formula; space group; theory; result
rhombohedral LiNbN2; No. 166; SCAN; "unit-cell volume (hexagonal axes, Z = 3) 124.2 Å³; volume per atom 10.35 Å³"
tetragonal Na2HCl; No. 123; PBEsol; volume of the conventional unit cell (Z = 1) 77.25 Å³
monoclinic Sn3Si3N8; No. 6; LDA; "volume of the conventional unit cell 182.3 Å³; number of formula units Z 1; volume per atom 13.02 Å³"
Cs2BiF6; P-3m1; PBEsol; "unit cell volume 182.7 Å³; number of formula units Z 1"
tetragonal BaZnAl2Si; No. 107; r2SCAN; "conventional cell volume (10 atoms) 215.3 Å³; volume per atom 21.53 Å³"
orthorhombic Sr2SnO4; No. 55; HSE06; "cell volume (Z = 2) 206.4 Å³; volume per atom 14.74 Å³"
monoclinic BaCN2; No. 12; r2SCAN; "cell volume (8 atoms) 163.5 Å³; volume per atom 20.44 Å³"
monoclinic BeFeF5; No. 15; r2SCAN+U; "volume of the unit cell 335.2 Å³; number of atoms in the cell 28"
hexagonal La2Zn3Cd; No. 187; HSE06; "unit cell volume 145.4 Å³; number of atoms in the cell 6"
tetragonal FeCo2Ni; No. 123; MACE-MPA-0 (machine-learned potential); conventional cell volume (Z = 1) 45.06 Å³
orthorhombic ZrHfSi2; No. 59; PET-OMAD-S (machine-learned potential); "unit cell volume 139.6 Å³; number of atoms in the cell 8"
CClN; R3m; r2SCAN+D3(BJ)+SOC; unit cell volume (hexagonal axes, Z = 3) 175.5 Å³
orthorhombic PdSn4; No. 68; PET-OMat-S (machine-learned potential); "unit-cell volume 498.1 Å³; number of formula units Z 4"
orthorhombic MgHg3S2Te2; No. 38; r2SCAN; "volume of the unit cell 477.8 Å³; number of formula units Z 2; volume per atom 29.86 Å³"
TiMo2; Fmmm; PBEsol; unit cell volume (Z = 4) 184.8 Å³
orthorhombic KBa2AsO5; No. 71; r2SCAN; "unit cell volume 290.3 Å³; number of atoms in the cell 18"
CaSc2MoO6; P1; r2SCAN+U; "unit cell volume 122.8 Å³; number of atoms in the cell 10"
trigonal Hf2Zr2S3Se5; No. 156; rVV10; conventional cell volume (12 atoms) 297.2 Å³
Rb2NaInICl3; Pm; PET-MAD-S 1.6 (machine-learned potential); volume of the conventional unit cell (Z = 1) 281.7 Å³
cubic Na3CaYS4; No. 215; PET-OMAD-S (machine-learned potential); cell volume V (Z = 1) 239.9 Å³
YAlOSe2; P4/nmm; AM05; "unit cell volume (10 atoms) 188.4 Å³; volume per atom 18.84 Å³"
monoclinic Be4Te3S; No. 6; MACE-MPA-0+D3(BJ) (machine-learned potential); unit cell volume (8 atoms) 169.9 Å³
tetragonal Mo10CuNiAl4; No. 121; r2SCAN; cell volume (32 atoms) 475.1 Å³
rock-salt InN; Fm-3m; PBE; "cell volume V (8 atoms) 103.6 Å³; volume per atom 12.95 Å³"